tetragonal GaAl4P2As3 in I-4m2 was studied in r²SCAN+rVV10, where its cell volume equals 434.2 Å³ and its number of formula units Z equals 2. tetragonal Sr2SbH in P4/nmm was studied in DFT (r2SCAN), where its volume of the unit cell (8 atoms) equals 218.7 Å³. Within WC, CuZn2Ga in P4/mmm is found to have a volume of the unit cell of 56.62 Å³ and a number of atoms in the cell of 4. Within DFT (r2SCAN), monoclinic La3RuSn in Pm is found to have a unit-cell volume of 306.4 Å³, a number of formula units Z of 2 and a volume per atom of 30.64 Å³. orthorhombic W3O8 in Pbam was studied in r²SCAN+U+rVV10, where its cell volume V equals 555.7 Å³ and its number of atoms in the cell equals 44. trigonal LuSF in P-3m1 was studied in DFT (PBE), where its unit cell volume (12 atoms) equals 225.0 Å³. Within r²SCAN+U, CaAg3Fe4O12 in Im-3 is found to have a cell volume (40 atoms) of 427.2 Å³. Within r²SCAN0, tetragonal RbLiWO4 in I-4 is found to have a volume of the unit cell (Z = 2) of 258.4 Å³. Within SevenNet-l3i5 (machine-learned potential), CoPt2Cu3 in Pmmm is found to have a unit-cell volume (6 atoms) of 78.09 Å³ and a volume per atom of 13.02 Å³. Within PET-OMat-S (machine-learned potential), rhombohedral C3Si2 in R3m is found to have a unit cell volume (hexagonal axes) of 296.7 Å³, a number of formula units Z of 6 and a volume per atom of 9.890 Å³. Within DFT (PBEsol), tetragonal KNaMnH6 in I-4m2 is found to have a unit-cell volume (18 atoms) of 226.8 Å³ and a volume per atom of 12.60 Å³. orthorhombic RbSbClF5 in Cmcm was studied in DFT (PBEsol), where its unit cell volume equals 676.2 Å³ and its number of formula units Z equals 4. tetragonal La3FeAl2O9 in P4/mmm was studied in DFT (PBE), where its volume of the conventional unit cell equals 168.3 Å³, its number of formula units Z equals 1 and its volume per atom equals 11.22 Å³. Within DFT (r2SCAN), tetragonal KTlTe2 in I4/mcm is found to have a unit cell volume (Z = 4) of 571.5 Å³. Within SevenNet-0 (machine-learned potential), trigonal CrRu2MoN4 in P-3m1 is found to have a cell volume V of 75.98 Å³ and a number of atoms in the cell of 8. hexagonal MoReS4 in P-6m2 was studied in PBE+D3(BJ), where its conventional cell volume (Z = 1) equals 102.0 Å³. rhombohedral LaCuAl4Ge2 in R-3m was studied in hybrid DFT (HSE06), where its unit cell volume (hexagonal axes) equals 476.7 Å³ and its number of atoms in the cell equals 24. orthorhombic W3Au2Si6 in Immm was studied in DFT (r2SCAN), where its unit-cell volume (Z = 2) equals 324.7 Å³ and its volume per atom equals 14.76 Å³. Within hybrid DFT (HSE06), triclinic CaLa5Si12ON21 in P1 is found to have a volume of the conventional unit cell of 498.0 Å³ and a number of formula units Z of 1. Within DFT (r2SCAN), monoclinic Hf3Zr3As3PN2 in Cm is found to have a conventional cell volume (Z = 2) of 402.2 Å³ and a volume per atom of 16.76 Å³. Within HISS, trigonal CsAlBiH in P3m1 is found to have a unit-cell volume (Z = 1) of 120.1 Å³. Within DFT (r2SCAN), orthorhombic KLi2Br3 in Cmc21 is found to have a volume of the conventional unit cell (Z = 4) of 732.7 Å³. Within EAM (force field), hexagonal PtAuAg2 in P-6m2 is found to have a volume of the conventional unit cell of 64.41 Å³ and a number of atoms in the cell of 4. K3AuSe2 in R-3c was studied in hybrid DFT (HSE06), where its cell volume V (hexagonal axes, Z = 6) equals 1281 Å³.